Simulation summary

Task: estimate the r²SCAN result for Ru-99 Mossbauer data on V14FeRu (P4/mmm).
Answer: isomer shift (IS) at the Ru site relative to Ru metal 0.30 mm/s

Q: What does r²SCAN give for the 99Ru Mössbauer spectrum of Hf3VRu2 (P4/mmm)?
A: The isomer shift (IS) at the Ru site relative to Ru metal is -0.09 mm/s, the nuclear quadrupole coupling constant of ruthenium is -0.24 mm/s, the principal EFG component V_zz at the Ru site is -3.12 ×10²¹ V/m² and the EFG asymmetry parameter η at the Ru site is 0.00.

Task: estimate the r²SCAN result for Ru-99 Mossbauer data on Ru2Be3 (P4/mbm).
Answer: isomer shift (IS) at the Ru site relative to Ru metal -0.28 mm/s, nuclear quadrupole coupling constant of ruthenium -0.45 mm/s, principal EFG component V_zz at the Ru site -5.77 ×10²¹ V/m² and EFG asymmetry parameter η at the Ru site 0.67

Q: What does r²SCAN give for the 99Ru Mössbauer spectrum of Y2BiRuO8 (Cmmm)?
A: The isomer shift (IS) at the Ru site relative to Ru metal is 0.14 mm/s, the nuclear quadrupole coupling constant of ruthenium is -1.23 mm/s, the principal EFG component V_zz at the Ru site is -15.8 ×10²¹ V/m² and the EFG asymmetry parameter η at the Ru site is 0.36.

Task: estimate the r²SCAN result for Ru-99 Mossbauer data on La2RuPd (P4/mmm).
Answer: isomer shift (IS) at the Ru site relative to Ru metal 0.01 mm/s, nuclear quadrupole coupling constant of ruthenium 0.31 mm/s, principal EFG component V_zz at the Ru site 4.01 ×10²¹ V/m² and EFG asymmetry parameter η at the Ru site 0.00

Q: What does r²SCAN give for the 99Ru Mössbauer spectrum of Ta2NbRu (P4/mmm)?
A: The isomer shift (IS) at the Ru site relative to Ru metal is -0.05 mm/s, the nuclear quadrupole coupling constant of ruthenium is -0.59 mm/s, the principal EFG component V_zz at the Ru site is -7.63 ×10²¹ V/m² and the EFG asymmetry parameter η at the Ru site is 0.00.

Q: What does r²SCAN give for Ru-99 Mossbauer data on La3Mg2RuO9 (P21/c)?
A: The isomer shift (IS) at the Ru site relative to Ru metal is 0.06 mm/s, the nuclear quadrupole coupling constant of ruthenium is 0.04 mm/s and the principal EFG component V_zz at the Ru site is 0.45 ×10²¹ V/m².

Q: What does r²SCAN give for Ru-99 Mossbauer data on ZrCoRuSi2 (I-4m2)?
A: The isomer shift (IS) at the Ru site relative to Ru metal is -0.17 mm/s, the nuclear quadrupole coupling constant of ruthenium is 0.22 mm/s, the principal EFG component V_zz at the Ru site is 2.81 ×10²¹ V/m² and the EFG asymmetry parameter η at the Ru site is 0.00.